Computed values

| Crystal | Symmetry | System | Method | Remark | Result | experimental value |
|---|---|---|---|---|---|---|
| BaNiSn3 | I4mm, no. 107 | - | r²SCAN | - | atomic volume 26 Å³ per atom | - |
| MoSeS | P-3m1, no. 164 | interstitial H (H_i) | r2SCAN+rVV10 with HSE06 band edges | further charges may be stable | trap level E_t − E_v (+/-) 1.09 eV; trap depth E_c − E_t (+/-) 0.20 eV | - |
| KAgPaSe4 | P21/m, no. 11 | - | r2SCAN+rVV10 | - | Pa 5f-band center vs. E_F (occupied states) -1.88 eV; number of 4p electrons per selenium atom in filled states 4.4; Se 4p-band center vs. E_F (occupied states) -3.02 eV | - |
| Al2Pd3Zn | P4/mmm, no. 123 | - | HSE | - | K_0 155 GPa | - |
| La2Mg4CuAg | Amm2, no. 38 | - | r²SCAN | metallic, and in good metals electrons carry most of the heat | B/G ratio 1.90; longitudinal wave speed c_L 4.20 km s⁻¹; transverse sound velocity 2.34 km s⁻¹; average acoustic velocity 2.60 km s⁻¹; T_D 267 K; lower limit of lattice thermal conductivity 0.59 W/m-K | - |
| ScZr3Rh12 | P4/mmm, no. 123 | - | r²SCAN | - | V_zz at the Sc nucleus 0.13 ×10²¹ V/m²; Sc quadrupolar asymmetry parameter η_Q 0.00; magnitude of the Sc quadrupole coupling constant 0.669 MHz; highest NQR transition frequency for Sc 0.143 MHz | - |
| Hf4CO | I41md | - | r²SCAN | - | average Hf Bader charge 0.99 e; average C Bader charge -2.42 e; average O Bader charge -1.53 e | - |
| 3R-LaCuO2 | - | - | r²SCAN | - | G 27.3 GPa; Young's modulus (Y) 75.5 GPa; lateral contraction ratio ν 0.38; theoretical density 5.38 g/cc; modulus of hydrostatic compression 107 GPa; elastic anisotropy index Aᵁ 3.3 | bulk modulus = 154 GPa (delafossite, powder, 298 K, 3rd-order Birch-Murnaghan fit, high-pressure XRD) |
| NaCuSb2 | Pna21 | - | HSE | - | formation enthalpy -0.2 eV atom⁻¹ | - |
| Ra3PaO6 | R-3 | - | r²SCAN | - | saturation magnetisation μ_0M_s 0.053 T; spin polarisation P(E_F) -100 % | - |
| KC8 | Fddd, no. 70 | - | r²SCAN | - | C11 665 GPa; C12 88.5 GPa; C13 5.5 GPa; C22 665 GPa; C23 6.4 GPa; C33 50.8 GPa | - |
| MgMnGa4Se8 | C2, no. 5 | - | r2SCAN+rVV10 | - | single-axis rms displacement u_rms (Mg, 0 K) 0.060 angstrom; single-axis rms displacement u_rms (Mn, 0 K) 0.051 angstrom; single-axis rms displacement u_rms (Ga, 0 K) 0.045 angstrom; single-axis rms displacement u_rms (Se, 0 K) 0.045 angstrom | - |
| Li4(BH4)(NH2)3 | I213 | electrons | HSE06 with spin–orbit coupling | - | Seebeck coefficient at 600 K and a carrier concentration of 1e+18 cm⁻³ -524 μV K⁻¹; Seebeck coefficient at 600 K and a carrier concentration of 1e+19 cm⁻³ -327 μV K⁻¹; Seebeck coefficient at 600 K and a carrier concentration of 1e+20 cm⁻³ -147 μV K⁻¹; Seebeck coefficient at 600 K and a carrier concentration of 1e+21 cm⁻³ -27 μV K⁻¹ | - |
| (011) LiSrP3O9 surface | P-1, no. 2 | top layer Li, then a half-occupied layer of O, SrO and O, from the bulk band edges | r²SCAN | - | E_vac − E_CBM 0.3 eV | - |
| Cu2Bi2O2SSe | P4mm, no. 99 | -2.4% uniaxial strain along [001] | HSE06+D3(BJ) | - | atomic volume 16 Å³ per atom | - |
| CsBe2GaCl6 | C2/c | - | r2SCAN+rVV10 | - | average Cs Bader charge 0.89 e; average Be Bader charge 1.72 e; average Ga Bader charge 0.79 e; average Cl Bader charge -0.85 e | - |
| InBiS2 | P2/c, no. 13 | - | GGA-PBEsol | - | mean density of states in a window of roughly ±0.2 eV centred on E_F 0.164 states/eV per atom | - |
| MgTiRhPd | F-43m, no. 216 | - | r²SCAN | - | atomic volume 15 Å³ per atom | - |
| junction between InAs and AlSb0.625As0.375 on InAs(001) | - | - | HSE06 with spin–orbit coupling | - | conduction-band offset (AlSb0.625As0.375 minus InAs) 1.130 eV; valence-band offset (InAs minus AlSb0.625As0.375) -0.073 eV; computed energy gap of InAs 0.300 eV; computed energy gap of AlSb0.625As0.375 1.357 eV | - |
| Ba10Al3Ge7 | P63/mcm, no. 193 | - | r²SCAN | - | number of interstitial electrons per formula unit 0.14 | - |
| Y2Co2Ag | Cmmm | - | r²SCAN | - | orbital-resolved DOS at E_F for Y 4d (eV⁻¹ per Y atom) 0.45; orbital-resolved DOS at E_F for Co 3d (eV⁻¹ per Co atom) 0.21; orbital-resolved DOS at E_F for Ag 4d (eV⁻¹ per Ag atom) 0.028 | - |
| Ga4PAsSb2 | Pmm2, no. 25 | - | PET-OMat-S (machine-learned potential) | - | frequency of the lowest Γ-point optical mode (negative values denote imaginary frequencies) 48.43 cm-1; κ_l,avg (300 K) 12.58 W/m-K; κ_l,avg (300 K, no isotope scattering) 12.78 W/m-K | - |
| PdSnS4 | C2/m, no. 12 | - | r2SCAN+rVV10 shifted to the HSE06 gap | - | computed onset energy in excess of the band gap E_g 0.55 eV; photon energy hν at the 10 per micron onset of direct absorption 1.73 eV; α at 589 nm (direct transitions only) 33 per μm; ideal solar cell efficiency for a 0.5 μm thick absorber with direct absorption only 17.4 % | - |
| Ba3In2O6 | I4/mmm | O migration by the vacancy mechanism, charge: -2, path: the easiest that leads in all three directions | r2SCAN on a learned potential's paths | - | 3D migration barrier 2.68 eV | - |